CrFeF6 in R-3
functional: HSE06
remark: not the ground state
unit cell volume (hexagonal axes, Z = 3): 316.9 Å³

Hf2S3Se in Pm
functional: r2SCAN+D3(BJ)
cell volume: 138.8 Å³
number of formula units Z: 1

TaMo3N4 in P-6m2
functional: r2SCAN
volume of the conventional unit cell (Z = 1): 81.53 Å³
volume per atom: 10.19 Å³

C8H20Cu2I2N4S4 in P-1
functional: HSE06+D3
conventional cell volume: 498.2 Å³
number of atoms in the cell: 40

GaAl2BAs4 in P3m1
functional: SevenNet-0 (machine-learned potential)
cell volume V (Z = 1): 168.0 Å³

livingstonite (HgSb4S8)
functional: PBEsol
conventional cell volume (Z = 8): 2409 Å³

Y3Ir2AgIn3 in P-62m
functional: optB88-vdW
conventional cell volume: 197.1 Å³
number of atoms in the cell: 9
volume per atom: 21.90 Å³

Hg3NI3 in Pm
functional: PBEsol
unit cell volume (Z = 1): 211.5 Å³
volume per atom: 30.22 Å³

IrCuPt4 in I422
functional: PET-OMat-S (machine-learned potential)
cell volume V (12 atoms): 186.8 Å³

Mg2CoCd3 in R-3m
functional: r2SCAN
remark: doubtful
volume of the conventional unit cell (hexagonal axes, 18 atoms): 356.7 Å³

NiAu3Pb2 in Pmna
functional: PBE
conventional cell volume (Z = 2): 247.2 Å³
volume per atom: 20.60 Å³

SrCa2H4Te in P4/mmm
functional: r2SCAN
unit cell volume (Z = 1): 144.6 Å³
volume per atom: 18.08 Å³